DFT results

tetragonal sodium ferrate(V) (No. 139); r2SCAN (remark: not the ground state); magnetic moment per atom: 0.62 Bohr magnetons per atom
triclinic Ti₂Hf₂MgK₃Te₁₀ (No. 2); r2SCAN (remark: the magnetic order is undecided); magnetic moment per atom: 0.06 Bohr magnetons per atom
Sb4Te3Se3 (Cm); r²SCAN+rVV10; magnetic moment per atom: 0.00 Bohr magnetons per atom
cubic Ir₇Fe (No. 225), under 5 GPa pressure; r2SCAN (remark: not the ground state); magnetic moment per atom: 0.56 Bohr magnetons per atom
tetragonal NiCo₅Fe₂ (No. 139); PBEsol+SOC; magnetic moment per atom: 1.68 Bohr magnetons per atom
Pb2ReO5 (P2/c); r2SCAN; magnetic moment per atom: 0.00 Bohr magnetons per atom
trigonal V₂Ga₄O₉ (No. 165); r²SCAN+U; magnetic moment per atom: 0.00 Bohr magnetons per atom
monoclinic TcAc₂O₆ (No. 14); r2SCAN; magnetic moment per atom: 0.11 Bohr magnetons per atom